First-principles data

AlCsO$_{4}$Ti in F$\bar{4}$3m
functional: r2SCAN
density: 3.27 g/cm³
energy above competing phases: 7 meV/atom
cohesive energy: 5.96 eV/atom

CaO2 in I4/mmm
functional: r2SCAN
density: 3.33 g/cm³
energy above competing phases: 80 meV/atom
cohesive energy: 4.67 eV/atom
experimental value: density = 3.23 g/cm³